Calculated properties

Compound  Symmetry  Theory  Result
tetragonal Ir$_{2}$LaSi  I4$_{1}$/amd  r²SCAN  unit cell volume 606.7 Å³; number of formula units Z 8
orthorhombic titanium monosilicide  Cmmm  WC  unit cell volume 57.17 Å³; number of atoms in the cell 4
trigonal AlAs$_{5}$In$_{4}$NSc  P3m1  PET-OMat-S (machine-learned potential)  unit cell volume (Z = 1) 311.9 Å³
orthorhombic magnesium metatitanate  Cmc2$_{1}$  r²SCAN  unit cell volume (Z = 4) 206.1 Å³; volume per atom 10.30 Å³